trigonal TaY$_{2}$S$_{5}$ in P-3
functional: r2SCAN+rVV10
conventional cell volume: 1484 Å³
number of atoms in the cell: 64

orthorhombic Ag$_{4}$Sr$_{2}$TeS$_{3}$ in Amm2
functional: BEEF-vdW
unit-cell volume (20 atoms): 483.7 Å³

cubic Co$_{6}$FeMn in Fm-3m
functional: r²SCAN
unit cell volume (Z = 4): 362.0 Å³
volume per atom: 11.31 Å³

Cs2Zn3S4 in Ibam
functional: r²SCAN
unit cell volume: 928.4 Å³
number of atoms in the cell: 36

rock-salt lead monotelluride in Fm-3m
functional: PET-OMat-S (machine-learned potential)
cell volume V: 283.9 Å³
number of formula units Z: 4
volume per atom: 35.49 Å³

SrAl2B2O7 in R32
functional: rSCAN
volume of the conventional unit cell (hexagonal axes, 36 atoms): 502.5 Å³
volume per atom: 13.96 Å³

InTi$_{2}$C MAX phase
functional: PBEsol
unit cell volume (8 atoms): 117.4 Å³

La2TiTe in R-3m
functional: PET-OMat-S (machine-learned potential)
remark: not the ground state
conventional cell volume (hexagonal axes): 390.7 Å³
number of formula units Z: 3

tetragonal Bi$_{2}$Pd$_{2}$Cs in I4/mmm
functional: r2SCAN+rVV10
cell volume V: 301.8 Å³
number of atoms in the cell: 10

rhombohedral SnAu$_{3}$Mg$_{4}$ in R-3m
functional: SevenNet-l3i5 (machine-learned potential)
cell volume (hexagonal axes, 24 atoms): 464.8 Å³

CuBiNCl in R3m
functional: rev-vdW-DF2
volume of the conventional unit cell (hexagonal axes): 212.3 Å³
number of formula units Z: 3

cubic IrScLiSb in F-43m
functional: WC
volume of the unit cell: 260.7 Å³
number of formula units Z: 4
volume per atom: 16.30 Å³